Calculated properties

Bi5LaO9 (Cm)
functional: r2SCAN+rVV10 with the gap of HSE06, with independent particles
highest principal refractive index n_max (λ → ∞): 2.42
Wemple–DiDomenico oscillator energy: 6.2 eV

Zn2BeSi3N6 (Pna21)
functional: r2SCAN with the gap of HSE06, with independent particles
highest principal refractive index n_max (λ → ∞): 2.09
Wemple–DiDomenico oscillator energy: 10.5 eV